First-principles data

crystal; space group; case; method; remark; result
tetragonal NbRh4Pt4; I4/mmm; -; r2SCAN meta-GGA; -; D(E_F) 0.79 per eV per atom
hexagonal TlScS2; P63/mmc; electrons as charge carriers; r²SCAN+SOC; The undoped crystal's own electrons and holes change the coefficient by 10 μV/K or more up to 10¹⁸ per cm³ at 900 K, and the second set's often at heavier doping and lower temperature too. Those values hang on the gap, and on giving electrons and holes the same relaxation time. r2SCAN usually makes a gap too narrow. HSE06 gives these bands a gap of 1.27 eV; "thermopower S with 1e+18 carriers/cm³ at 300 K -602 μV/K; thermopower S with 1e+19 carriers/cm³ at 300 K -408 μV/K; thermopower S with 1e+20 carriers/cm³ at 300 K -238 μV/K; thermopower S with 1e+21 carriers/cm³ at 300 K -109 μV/K"
triclinic Zr6RuC; P-1; -; HSE06 hybrid DFT; -; mean atomic volume 20 Å3/atom
HgGa2Po4; I-42m; (101) surface, 11.0 Å film; HSE06 hybrid DFT; -; theoretical band gap E_g 1.1 eV
trigonal La6Al2GeS14; P3; -; r2SCAN meta-GGA; -; "mean on-site interatomic force constant (IFC) for La 117 N/m; mean on-site interatomic force constant (IFC) for Al 159 N/m; mean on-site interatomic force constant (IFC) for Ge 270 N/m; mean on-site interatomic force constant (IFC) for S 115 N/m"
rhombohedral Sn2AsSe; R-3m; -; r²SCAN+rVV10; -; "normalized first moment of the occupied As 4p projected density of states about E_F -3.22 eV; Se 4p PDOS per atom integrated over occupied states 4.4; normalized first moment of the occupied Se 4p projected density of states about E_F -3.44 eV"
diamond cubic Si; Fd-3m; Au on Si's site next to B on Si's site; HSE06 hybrid DFT; shallow levels aren't counted; "q_max (most positive stable charge) 1 e; lowest stable q -2 e"
orthorhombic BaAu2SnS4; I222; -; r²SCAN+SOC; The undoped crystal's own electrons and holes change the coefficient by 10 μV/K or more up to 10¹⁸ per cm³ at 900 K, and the second set's often at heavier doping and lower temperature too. Those values hang on the gap, and on giving electrons and holes the same relaxation time. r2SCAN usually makes a gap too narrow. HSE06 gives these bands a gap of 1.46 eV; "σ_aa/τ at zero doping and T = 600 K 0.00019 ×10¹⁸ per Ω m s; σ_aa/τ at zero doping and T = 900 K 0.0082 ×10¹⁸ per Ω m s; undoped electrical conductivity over relaxation time along the b axis at 600 K 0.00025 ×10¹⁸ per Ω m s; undoped electrical conductivity over relaxation time along the b axis at 900 K 0.011 ×10¹⁸ per Ω m s; undoped electrical conductivity over relaxation time along the c axis at 600 K 0.00020 ×10¹⁸ per Ω m s; undoped electrical conductivity over relaxation time along the c axis at 900 K 0.0086 ×10¹⁸ per Ω m s"